Calculated properties

r2SCAN+U run on rhombohedral SrNiCr2O8 (space group R-3) finished: cell volume per atom = 12.3 Å3/atom